First-principles data

Task: estimate the HSE06 hybrid DFT result for InNi2Te3 [P-3m1].
Answer: calculated band gap with spin-orbit coupling 0.00 eV

Q: What does r2SCAN meta-GGA give for Sn2AgY [P4/mmm]?
A: The calculated band gap with spin-orbit coupling is 0.00 eV.

Q: What does HSE06 hybrid DFT give for PtTeS [P3m1]?
A: The calculated band gap with spin-orbit coupling is 0.00 eV.

Q: What does r2SCAN+rVV10 give for Pt5PdTe12 [C2/m]?
A: The calculated band gap with spin-orbit coupling is 0.00 eV.

Task: estimate the r2SCAN meta-GGA result for In3AuTi4 [P4/mmm].
Answer: calculated band gap with spin-orbit coupling 0.00 eV

Q: What does HSE06 hybrid DFT give for La4Te7 [P-42m]?
A: The calculated band gap with spin-orbit coupling is 0.00 eV.

Task: estimate the r2SCANh result for Zn4ZrTi3N8 [P3m1].
Answer: calculated band gap with spin-orbit coupling 2.18 eV, density 5.76 g/cm³ and energy above competing phases 49 meV/atom

Task: estimate the r2SCAN+rVV10 result for U2PaK3Te6 [C2/m].
Answer: calculated band gap with spin-orbit coupling 0.00 eV